DFT results

With r2SCAN with HSE06 band edges, we obtain for the Al self-interstitial (Al(i)) in WZ aluminium arsenide (in the growth that favours it most) (remark: further charges may be stable) a formation energy with Fermi level in mid gap of 2.86 eV.
With r²SCAN, we obtain for LaScPd2 (R-3m, rhombohedral) a mean Bader charge (La) of 1.45 e, a mean Bader charge (Sc) of 1.49 e and a mean Bader charge (Pd) of -1.47 e.
Calculations on Co(0001)/ZnAl2O4(001) (spinel structure) with r2SCAN+rVV10 (remark: this method failed a lab check: a work of adhesion's change between two substrates) yield a work of separation of 1.06 J/m², a work of adhesion (at most twice the metal's surface energy) of 1.06 J/m² and a contact angle of 126 degrees.
Calculations on MgV4O10·4H2O (P-1, triclinic) with r2SCAN+U shifted to the HSE06 gap yield a refractive index at long wavelengths of 1.84, an electronic permittivity of 3.39, a refractive index at 589 nm of 1.90, a birefringence at long wavelengths of 0.146, a birefringence at 589 nm of 0.144 and a Abbe number of 19.
With r²SCAN, we obtain for LaCu2Ag2 (I4/mmm) a volume of 19.3 Å³ per atom.
With r²SCAN, we obtain for Fe3Zn (Pm-3m) a largest atomic moment of 2.74 μB, a magnetisation of 1.88 T, a size of the spin polarisation at Fermi level of 75 % and a lead of parallel spins over the best other order of 133 meV per magnetic atom.
With r²SCAN, we obtain for Ba8Ta7O24 (P3m1) a bulk modulus of 130 GPa.
With r2SCAN+rVV10, we obtain for RbHgPdBr5 (C2/c, monoclinic) a field gradient Vzz (Rb) of -1.71 ×10²¹ V/m², a field gradient's asymmetry (Rb) of 0.09, a quadrupole coupling size (Rb) of 5.51 MHz and a highest NQR line (Rb) of 2.76 MHz.